{"compound": "NO2SrTa", "space_group": "Ima2", "system": "(001) biaxial strain, ε = -1.5%", "method": "DFT (r2SCAN)", "E_strain [meV/atom]": 8.722, "average in-plane stress (tensile positive) [GPa]": -6.873}
{"compound": "ordered Sn0.25Ge0.125Si0.625", "space_group": "P3m1", "system": "(0001) biaxial strain, ε = -1.6%", "method": "PET-OMat-S (machine-learned potential)", "E_strain [meV/atom]": 5.697, "average in-plane stress (tensile positive) [GPa]": -2.393}
{"compound": "famatinite Cu3S4Sb", "space_group": "I-42m", "system": "under uniaxial strain of +2% in the [100] direction, other dimensions fixed", "method": "hybrid DFT (HSE06)", "E_strain [meV/atom]": 2.254, "tension-positive uniaxial stress [GPa]": 1.805}
{"compound": "Zn2CdHgS3Se", "space_group": "Pm", "system": "+1.2% biaxial strain in the (001) plane", "method": "DFT (PBEsol)", "E_strain [meV/atom]": 1.996, "average in-plane stress (tensile positive) [GPa]": 1.172}